First-principles data

Nb2O3 in C2/c | r²SCAN | worst-axis resistivity scaling figure of merit ρ_0 × λ 63.6 ×10⁻¹⁶ Ω m²